| formula | symmetry | functional | direct-transition absorption onset at α = 1 × 10⁴ cm⁻¹ [eV] | calculated onset–gap separation (E_onset − E_gap) [eV] | direct-transition absorption onset at α = 10 × 10⁴ cm⁻¹ [eV] | 589 nm absorption coefficient due to k-conserving transitions [per μm] | ideal solar conversion efficiency of a 0.5 micron thick PV cell without phonon-assisted absorption [%] |
|---|---|---|---|---|---|---|---|
| lutetium chromite (LuCrO₃) | Pnma | r2SCAN+U shifted to the HSE06 gap | 4.69 | 0.23 | 5.28 | 0.00 | 0.0 |
| BaYGa₃O₇ | Cmm2 | r2SCAN shifted to the HSE06 gap | 5.08 | 0.05 | 5.91 | 0.00 | 0.0 |
| SrAgBrCl2 | P21/m | r2SCAN+rVV10 shifted to the HSE06 gap | 4.32 | 0.08 | 4.87 | 0.00 | 0.0 |
| C₂₀H₃₀Cl₂O₂P₂Pt | P1̄ | r2SCAN+rVV10 shifted to the HSE06 gap | 4.31 | 0.07 | 4.57 | 0.00 | 0.0 |
| Cs₃CoBr₅ | I4/mcm | r2SCAN+U+rVV10 shifted to the HSE06 gap | 4.13 | 0.08 | 5.12 | 0.00 | 0.0 |
| BaVTeO₆ | P3̄1c | r2SCAN shifted to the HSE06 gap | 3.20 | 0.03 | 4.47 | 0.00 | 2.2 |
| RbNCl | P2₁/c | r2SCAN+rVV10 shifted to the HSE06 gap | 5.71 | 0.11 | 5.95 | 0.00 | 0.0 |
| C₂₀H₂₈N₆O₆ | P1̄ | r2SCAN+rVV10 shifted to the HSE06 gap | 4.33 | 0.22 | 5.02 | 0.00 | 0.0 |
| RbSbB₂O₆ | Pmn2₁ | r2SCAN shifted to the HSE06 gap | 5.37 | 0.53 | 5.97 | 0.00 | 0.0 |
| AgPH₂S₄ | P1 | r2SCAN shifted to the HSE06 gap | 3.69 | 0.14 | 4.18 | 0.00 | 0.7 |
| FrK₂Sc(PO₄)₂ | P3̄m1 | r2SCAN shifted to the HSE06 gap | 6.37 | 0.21 | 6.68 | 0.00 | 0.0 |
| K₃H₂Br₃ | C2/m | r2SCAN+rVV10 shifted to the HSE06 gap | 6.01 | 0.03 | 6.27 | 0.00 | 0.0 |